Calculated properties

Calculations on LaCu4Al2 intermetallic [Pnma, no. 62] with DFT-LDA yield a volume of the conventional unit cell (Z = 4) of 419.2 Å³.

With TPSS, we obtain for the yttrium oxide Y6O [P-31m, no. 162] a volume of the conventional unit cell (Z = 1) of 190.2 Å³.

With DFT (PBEsol), we obtain for Mo6GeSi2 [P-62m, no. 189] a volume of the conventional unit cell (Z = 1) of 131.3 Å³.

Calculations on IBr [Cmcm, no. 63] with rVV10 (remark: doubtful: it relaxed to a cell whose proportions differ from the given one's by over 8%) yield a volume of the conventional unit cell of 292.6 Å³, a number of formula units Z of 4 and a volume per atom of 36.58 Å³.

Calculations on the lead vanadium chloride PbV2Cl6 [R3, no. 146] with r2SCAN+rVV10 yield a volume of the conventional unit cell (hexagonal axes) of 658.3 Å³ and a number of atoms in the cell of 27.

Calculations on the indium gallium sulfide InGaS2 [P3m1, no. 156] with DFT-LDA yield a volume of the conventional unit cell of 182.9 Å³, a number of formula units Z of 2 and a volume per atom of 22.86 Å³.

With r2SCAN meta-GGA, we obtain for K3F2Br [Immm, no. 71] a volume of the conventional unit cell (Z = 2) of 302.5 Å³.

Calculations on Rb2HAsO4·6H2O [Cc, no. 9] with r2SCAN meta-GGA yield a volume of the conventional unit cell of 1149 Å³, a number of formula units Z of 4 and a volume per atom of 11.05 Å³.

With GAM, we obtain for Hf2ZrNi4Ge2Si2 [Imm2, no. 44] a volume of the conventional unit cell of 311.4 Å³ and a number of atoms in the cell of 22.

With DFT (PBE), we obtain for fluorite-type LuH2 [Fm-3m, no. 225] a volume of the conventional unit cell of 125.9 Å³, a number of formula units Z of 4 and a volume per atom of 10.49 Å³.

With r2SCAN meta-GGA, we obtain for Na2CuSi4O10 [P-1, no. 2] a volume of the conventional unit cell (34 atoms) of 426.7 Å³.

With DFT-LDA, we obtain for the titanium tantalum carbide TiTaC2 [P4/mmm, no. 123] a volume of the conventional unit cell (Z = 1) of 40.93 Å³.